Computed values

Ga<sub>3</sub>AlP<sub>2</sub>As<sub>2</sub> (space group Fmm2)
functional: HSE
unit-cell volume: 689.2 Å³
number of formula units Z: 4